DFT results

Q: What does r²SCAN+rVV10 give for CuZrF6·4H2O (P21/c, #14)?
A: The bulk modulus is 22 GPa.

Task: estimate the r²SCAN result for Sc2CoIn (P4/mmm, #123) (remark: the magnetic order is undecided).
Answer: largest local moment 1.58 μB, μ0M 0.15 T, magnitude of the spin polarization at the Fermi level 9 % and energy by which FM order is favored over the best competing order 3 meV per magnetic atom

Q: What does r²SCAN give for Ca2Zn5Sn (Cmcm, #63)?
A: The lightness in the CIE L*a*b* color space is 81, the CIELAB a* (+ red, − green) is -2, the CIELAB yellow-blue coordinate b* is 3 and the CIELAB chroma is 4.

Task: estimate the SevenNet-0 (machine-learned potential) result for CsKGa2Pb2 (P4mm, #99).
Answer: elastic constant C44 6.73 GPa, Poisson's ratio νH in the Hill approximation 0.329, longitudinal sound velocity vl (polycrystalline) 2.172 km/s, aggregate shear-wave velocity VS 1.097 km/s and Debye temperature ΘD from the average sound velocity 110.3 K

Task: estimate the r²SCAN result for Hf2FeCoRh2Al2 (P-4m2, #115).
Answer: stiffness coefficient c11 334 GPa, stiffness coefficient c12 111 GPa, stiffness coefficient c13 128 GPa, stiffness coefficient c33 316 GPa, stiffness coefficient c44 113 GPa and stiffness coefficient c66 94.6 GPa

Task: estimate the r²SCAN, against HSE06's band edges result for a Cu interstitial defect (Cu(i)) in AlTaO4 (P2/c, #13).
Answer: position of the defect's donor level below E_CBM 0.89 eV and depth of the defect's deepest level from the nearer band edge 2.45 eV

Q: What does r²SCAN+SOC give for C6H14N8NiO2 (P21/c, #14)?
A: The magnitude of the valence-band spin splitting is 0.00 meV, the linear-in-k valence-band spin-splitting parameter is 0.00 eV Å, the spin splitting of the conduction band is 0.00 meV and the CB spin-splitting coefficient α is 0.00 eV Å.

Q: What does r²SCAN+rVV10 give for Fr2AuAs (Cmcm, #63)?
A: The avg. Bader vol. (Fr) is 41.0 Å3, the avg. Bader vol. (Au) is 32.0 Å3 and the avg. Bader vol. (As) is 35.5 Å3.

Q: What does WC give for Sr2ZnCdC4N8 (Amm2) (remark: doubtful: it includes the strain energy of another functional's geometry)?
A: The mixing enthalpy with respect to Cmcm SrZnC2N4 and Cmcm SrCdC2N4 is 9.614 meV per atom.

Q: What does r²SCAN+rVV10 give for amorphous Si–Al–Na–O (26.6 at.% Si, 5.5 at.% Al, 4.4 at.% Na and 63.6 at.% O) (remark: a learned potential made the glass; the cells have voids)?
A: The harmonic lattice specific heat CV at 500 K is 0.987 kJ/(kg K) and the harmonic lattice specific heat CV at 600 K is 1.05 kJ/(kg K).

Q: What does r²SCAN give for Al2CO (R-3m, #166)?
A: The maximum phonon frequency is 931 cm-1, the maximum longitudinal phonon frequency at the Gamma point is 931 cm-1, the centroid of the phonon DOS is 473 cm-1, the Debye temp. (from avg. phonon frequency) is 907 K, the maximum phonon gap width Δω_max is 0 cm-1 and the E_ZPE is 88.0 meV per atom.

Task: estimate the r²SCAN result for NiRh2Ir3 (C2/c).
Answer: DOS at EF with SOC 1.15 per eV per atom and E_coh (SOC) 5.71 eV/atom